Within Kwant, on bands from HSE06 with spin-orbit coupling, actinium nitride (P6₃mc) (donors: 5, acceptors: 5, bias: 0.97) (remark: or less, for an indirect gap, without phonons) is found to have a forward peak current density of the tunnel junction of -6 log₁₀ of A/cm².